formula & symmetry & theory & result \\
\hline
La5Cr5O14 & C2/c & r2SCAN+U & unit cell volume (96 atoms) 1171 Å³; volume per atom 12.20 Å³ \\
tetragonal VNO & I4$_{1}$md & r2SCAN+rVV10 & unit-cell volume (12 atoms) 128.7 Å³; volume per atom 10.72 Å³ \\